Calculated properties

compound  symmetry  case  method  lattice thermal conductivity (a) [W/(m K)]  lattice thermal conductivity (b) [W/(m K)]  lattice thermal conductivity (c) [W/(m K)]
Ni₂Te₃O₈  C2/c, #15  at 300 kelvin  r²SCAN+U  3.6  3.5  4.1